DFT results

Crystal  Space group  Functional  Result
ordered Ba2.5Sr0.5In2  P4/mmm, tetragonal  r²SCAN  Ba 5p electron count per atom (filled states) 6.0; Ba 5p-band center vs. EF (occupied states) -14.19 eV; In 5s electron count per atom (filled states) 1.7; In 5s-band center vs. EF (occupied states) -5.01 eV; In 5p electron count per atom (filled states) 2.7; In 5p-band center vs. EF (occupied states) -0.98 eV
C6H6N2O4S  P21  r2SCAN+rVV10  N 2p electron count per atom (filled states) 3.2; band center ε_2p − E_VBM of occupied N states -5.32 eV; S 3p electron count per atom (filled states) 1.6; band center ε_3p − E_VBM of occupied S states -6.79 eV